Ba2WGaO6 (space group Fm-3m) was studied in optPBE-vdW, where its unit cell volume equals 533.4 Å³ and its number of atoms in the cell equals 40.
Within MS-B86bl, La2Ni2Al (space group Immm) is found to have a unit cell volume (10 atoms) of 206.3 Å³ and a volume per atom of 20.63 Å³.
NbMoI8 (space group Cc) was studied in r²SCAN+rVV10, where its unit cell volume (Z = 4) equals 1450 Å³.
Within GGA-PBEsol, ScCoPtGa (space group F-43m) is found to have a unit cell volume of 231.1 Å³, a number of formula units Z of 4 and a volume per atom of 14.44 Å³.
Within GGA-PBEsol, Mn2MoIn (space group Fm-3m) is found to have a unit cell volume (16 atoms) of 222.9 Å³ and a volume per atom of 13.93 Å³.
P2S7 (space group P21/c) was studied in r²SCAN+rVV10, where its unit cell volume equals 882.7 Å³, its number of formula units Z equals 4 and its volume per atom equals 24.52 Å³.
VFeCo4B8 (space group C2/m) was studied in PET-OMat-S (machine-learned potential), where its unit cell volume (Z = 2) equals 216.8 Å³.
LiZrNbCo (space group Pmm2) was studied in r²SCAN, where its unit cell volume (8 atoms) equals 125.8 Å³.
Ba2ZnS3 (space group Pnma) was studied in r²SCAN+rVV10, where its unit cell volume (24 atoms) equals 634.2 Å³ and its volume per atom equals 26.42 Å³.
Within r²SCAN, LiFeZr2O6 (space group R3) is found to have a unit cell volume (hexagonal axes, Z = 3) of 345.0 Å³.
Y2ScAlO6 (space group R-3) was studied in vdW-DF-C09, where its unit cell volume (hexagonal axes) equals 337.3 Å³ and its number of formula units Z equals 3.
Ta5CrMn4 (space group P4/mmm) was studied in r²SCAN, where its unit cell volume (10 atoms) equals 142.6 Å³.